DFT results

PBEsol run on NiP2O6 in #162 (remark: not the ground state) finished: magnetic moment = 2.00 μB per formula unit
r²SCAN run on Mg5Cs2B4N8 in #15 finished: total magnetic moment = 0.00 μB/formula unit
r²SCAN run on SnPd3Ni3Te2 in #107 finished: magnetic moment = 0.00 μB/formula unit
r²SCAN run on ZrLa2CaSe6 in #14 finished: total magnetic moment per formula unit = 0.00 μB
r²SCAN run on AlAuLa in #62 finished: net magnetic moment = 0.00 μB per formula unit
PBEsol run on L10 NiCo finished: total spin moment = 2.27 μB/formula unit
r²SCAN run on Ti3Ge in #63 (remark: the magnetic order is undecided) finished: net magnetic moment = 0.00 μB per formula unit
PBE run on BaBi2F8 in I222 finished: total spin moment per formula unit = 0.00 μB
HSE06 run on MnAlTe4 in P2/m (remark: other calculations of this phase find no net moment) finished: magnetic moment = 2.58 μB/formula unit
PBE run on V2AgTlO6 in #15 finished: net moment per formula unit = 0.00 μB
PBEsol run on Pd3LiH4 in #221 finished: net magnetic moment = 0.00 μB per formula unit
r²SCAN run on Mo9Cs2Te10 in #148 finished: total spin moment = 0.00 μB/formula unit
HSE06 run on Ti3PbO7 in #11 finished: total spin moment per formula unit = 0.00 μB
r²SCAN run on garnet-type Y3Li3Te2O12 finished: net magnetic moment = 0.00 μB per formula unit
PBE run on scheelite NbLuO4 finished: net magnetic moment = 0.00 μB/formula unit
HSE06 run on Ni6ErYSi4 in #191 (remark: not the ground state; doubtful: the cells may be in different spin or electronic states, so their differences needn't come from the stated change) finished: total spin moment = 4.58 μB per formula unit